Simulation summary

Al5Ni2Co3 (P4/mmm, tetragonal) by r2SCAN → density of states within about 0.2 eV of the Fermi energy 0.395 states/eV per atom
AlGaO3 (Pna21, orthorhombic) by r2SCAN → upper-bound estimate of the polarization reversal barrier Eb 196 meV/atom, upper bound to the double-well depth of the polar distortion 90.7 meV/atom, upper bound on the ideal switching field 424 MV/cm, excess energy of the non-polar reference phase over the polar crystal 179 meV/atom
rhombohedral Sb(0001)/bcc Cr(111) interface by r2SCAN+rVV10 → W_sep 2.51 J/m^2, shortest interatomic distance across the interface 2.66 angstrom, work function difference (Sb minus Cr) 0.259 eV
Rb2Ac2ZrS6 (C2/m) by r2SCAN+rVV10 → formation energy per atom -2.04 eV/atom